Simulation summary

With r2SCAN+rVV10, we obtain for LiGaGeSi4As2 in P3m1 a V/N of 20.7 A^3/atom.